At the HISS level, Zr4CoCu [Cmmm, orthorhombic] shows a density of states within about 0.2 eV of the Fermi level of 0.411 states/eV per atom.
According to OFR2, Ag8P [I4/mmm, tetragonal] has a density of states within about 0.2 eV of the Fermi level of 0.278 states/eV per atom.
At the r²SCAN level, the (100) facet of selenium [Cmcm, orthorhombic] (12.4 Å thick) (remark: doubtful) shows a density of states within about 0.2 eV of the Fermi level of 0.238 states/eV per atom.
At the PBEsol+SOC level, NbCo2 [Immm] shows a density of states within about 0.2 eV of the Fermi level of 1.356 states/eV per atom, a largest spin moment on one atom of 0.852 μB and a largest orbital moment on one atom, in size of 0.056 μB.
According to MS-B86bl, In2SbSe [P4/mmm, tetragonal] has a density of states within about 0.2 eV of the Fermi level of 0.333 states/eV per atom and a mean Fermi velocity of 9.702 10⁵ m/s.
According to GGA-PBEsol, the (100) surface of Ca3Ag2 [P4/mbm] (12.0 Å film) has a density of states within about 0.2 eV of the Fermi level of 0.653 states/eV per atom.
According to PBEsol+SOC, Fe3Mo [Pm-3n, cubic] (fixed CrFe3 cell) (remark: doubtful) has a density of states within about 0.2 eV of the Fermi level of 0.599 states/eV per atom, a largest spin moment on one atom of 2.018 μB and a largest orbital moment on one atom, in size of 0.060 μB.
According to r²SCAN+rVV10, HgPb2ZnTe4 [C2/m] (on the lattice of HgSn2ZnTe4) has a density of states within about 0.2 eV of the Fermi level of 0.265 states/eV per atom.
According to GGA-PBEsol, HfTiO [P3m1, trigonal] (fixed HfZrO cell) has a density of states within about 0.2 eV of the Fermi level of 0.390 states/eV per atom and a mean Fermi velocity of 3.901 10⁵ m/s.
At the vdW-DF-cx level, Ca2Au2PSb [P3m1, trigonal] (at p = 3 GPa) shows a density of states within about 0.2 eV of the Fermi level of 0.125 states/eV per atom.
At the r²SCAN level, the (100) facet of TaNb7 [I4/mmm, tetragonal] (4.6 Å thick) (remark: doubtful) shows a density of states within about 0.2 eV of the Fermi level of 1.290 states/eV per atom.
According to r²SCAN, the (110) facet of TiMo8 [I4/mmm, tetragonal] (13.3 Å thick) (remark: doubtful) has a density of states within about 0.2 eV of the Fermi level of 0.725 states/eV per atom.
According to SOGGA, TiVMo2O6 [R3, rhombohedral] (remark: doubtful: the run may have ended in a false, metastable or unconverged electronic or spin state) has a density of states within about 0.2 eV of the Fermi level of 0.813 states/eV per atom and a largest spin moment on one atom of 0.790 μB.
At the r²SCAN level, Hf5Ga2C3 [R-3m, rhombohedral] (biaxially strained by +1.6% in the (10-10) plane) shows a density of states within about 0.2 eV of the Fermi level of 0.245 states/eV per atom, an energy relative to the unstrained cell of 8.544 meV/atom and a mean in-plane stress, positive in tension of 5.440 GPa.
At the GGA-PBEsol level, V3Re [Fm-3m, cubic] shows a density of states within about 0.2 eV of the Fermi level of 0.923 states/eV per atom, a mean Fermi velocity of 4.773 10⁵ m/s, a shear modulus (Hill average) of 71.03 GPa, a Young's modulus (Hill average) of 195.1 GPa, an elastic constant C11 of 402.8 GPa and an elastic constant C12 of 182.5 GPa.
According to r²SCAN, IrCo2Ni [I4/mmm, tetragonal] (remark: doubtful: a missing or small moment may come from starting with too little spin, or none) has a density of states within about 0.2 eV of the Fermi level of 1.347 states/eV per atom and a mean Fermi velocity of 2.885 10⁵ m/s.